Calculated properties

triclinic Li4Mn3Fe(BO3)4 [P1] by derived from displacements and Berry phases for the dielectric response (r2SCAN+U) => average frequency ω_avg of the polar lattice vibrations 260 1/cm